| crystal | symmetry | theory | remark | result |
|---|---|---|---|---|
| orthorhombic magnesia (MgO) | Cmc21 | PBE | - | unit-cell volume 97.12 Å³; number of formula units Z 4 |
| γ-manganese monosulfide | - | PBEsol | not the ground state | unit-cell volume 84.97 Å³; number of atoms in the cell 4 |
| trigonal SnGe4C | P3m1 | r2SCAN | - | unit-cell volume 126.7 Å³; number of atoms in the cell 6; volume per atom 21.12 Å³ |
| monoclinic ZnP2H2 | C2 | r2SCAN | - | unit-cell volume 622.0 Å³; number of formula units Z 8; volume per atom 15.55 Å³ |